DFT results

DFT (r2SCAN) run on Bi1 Ca1 O12 P3 Ti1 (#161) finished: bulk over shear modulus = 2.73, longitudinal sound speed = 6.02 km/s, transverse sound speed = 2.99 km/s, mean sound speed = 3.35 km/s, Debye temperature = 421 K, minimum lattice thermal conductivity = 1.2 W/(m K)
DFT (r2SCAN) run on Ge2 Pd8 Se1 (#12) (remark: metallic, and in good metals electrons carry most of the heat) finished: bulk over shear modulus = 4.63, longitudinal sound speed = 4.24 km/s, transverse sound speed = 1.74 km/s, mean sound speed = 1.97 km/s, Debye temperature = 235 K, minimum lattice thermal conductivity = 0.69 W/(m K)
DFT (r2SCAN) run on Cu4 Pd5 Pt1 (#123) (remark: metallic, and in good metals electrons carry most of the heat) finished: bulk over shear modulus = 3.71, longitudinal sound speed = 4.58 km/s, transverse sound speed = 2.04 km/s, mean sound speed = 2.30 km/s, Debye temperature = 287 K, minimum lattice thermal conductivity = 0.84 W/(m K)
r2SCAN+rVV10 run on C₆H₁₀MnN₈O (#2) finished: bulk over shear modulus = 2.06, longitudinal sound speed = 4.23 km/s, transverse sound speed = 2.29 km/s, mean sound speed = 2.56 km/s, Debye temperature = 358 K, minimum lattice thermal conductivity = 1.1 W/(m K)
r2SCAN+U run on Co1 Cr1 Ge1 O6 (#102) finished: bulk over shear modulus = 2.00, longitudinal sound speed = 8.63 km/s, transverse sound speed = 4.73 km/s, mean sound speed = 5.27 km/s, Debye temperature = 752 K, minimum lattice thermal conductivity = 2.3 W/(m K)
DFT (r2SCAN) run on Fe2Rh4InAl (P4/mmm) (remark: metallic, and in good metals electrons carry most of the heat) finished: bulk over shear modulus = 2.21, longitudinal sound speed = 5.76 km/s, transverse sound speed = 3.06 km/s, mean sound speed = 3.42 km/s, Debye temperature = 421 K, minimum lattice thermal conductivity = 1.1 W/(m K)
r2SCAN+U run on Ni1 O6 Sc2 Sn1 (#146) finished: bulk over shear modulus = 2.36, longitudinal sound speed = 7.39 km/s, transverse sound speed = 3.85 km/s, mean sound speed = 4.31 km/s, Debye temperature = 569 K, minimum lattice thermal conductivity = 1.7 W/(m K)
DFT (r2SCAN) run on Al7 Mg3 Pd4 (#12) (remark: metallic, and in good metals electrons carry most of the heat) finished: bulk over shear modulus = 4.07, longitudinal sound speed = 5.26 km/s, transverse sound speed = 2.26 km/s, mean sound speed = 2.56 km/s, Debye temperature = 296 K, minimum lattice thermal conductivity = 0.82 W/(m K)